Simulation summary

Calculations on In2MnZr6 in P-62m with DFT-PBEsol yield a cell volume V (Z = 1) of 186.7 Å³.
Calculations on Fe17Ho2C3 in R-3m with DFT-PBE yield a volume of the conventional unit cell (hexagonal axes, 66 atoms) of 798.6 Å³.
Calculations on Al2CoNi in P4/mmm with DFT-PBEsol yield a unit cell volume of 45.99 Å³, a number of atoms in the cell of 4 and a volume per atom of 11.50 Å³.
Calculations on Ni4LaGe in Cmmm with DFT-PBEsol yield a volume of the conventional unit cell of 171.0 Å³, a number of atoms in the cell of 12 and a volume per atom of 14.25 Å³.